DFT results

Au2HgO4 (#88) | r2SCAN | effective mass of conduction electrons within the a–b plane 0.43 mₑ | conduction-band effective mass along c 0.27 mₑ
In2MgLa2 (#127) | r2SCAN | principal component of the electric field gradient at the indium site -14.8 ×10²¹ V/m² | ηQ(In) 0.32 | magnitude of the In quadrupole coupling constant 276 MHz | In NQR frequency ν_NQR (highest line) 45.6 MHz
CoMn5Ta6 (#71) | r2SCAN (remark: metallic, and in good metals electrons carry most of the heat) | ratio of bulk to shear moduli (K/G) 2.06 | longitudinal acoustic velocity 5.42 km/s | vt 2.94 km/s | mean acoustic wave velocity 3.28 km/s | θD 404 K | minimum phonon thermal conductivity 1.1 W/m-K
MnTaMoO6 (P42nm), at 300 K | r2SCAN+U | phonon thermal conductivity along the a axis 5.0 W/m-K | LTC along the b-axis 5.0 W/m-K | κph ∥ c 3.8 W/m-K
Ni2SbTe2 (#194) | HSE06 | calculated electronic band gap 0.00 eV
InCdSbTe (#160), Va_Te | HSE06 (remark: further charges may be stable) | (0/2+) level relative to the valence band maximum 0.52 eV | (0/2+) level's depth below the conduction band minimum 0.29 eV
MnK2Cl2F4 (#139) | r2SCAN+U | energy above hull (E_hull) 9 meV per atom | density 2.44 g cm⁻³
anti-bixbyite Zn3N2 | HSE06+SOC | σ/τ at zero doping and T = 600 K 0.00090 ×10¹⁸ per Ω m s | σ/τ at zero doping and T = 900 K 0.032 ×10¹⁸ per Ω m s